## Bi4Se3S3 (Pmc21)
r²SCAN+rVV10 results
layer step in vacuum level: 0.09 eV
layer thickness between outermost nuclei: 6.25 Å
layer spacing in the crystal: 5.79 Å
shortest contact between layers: 3.39 Å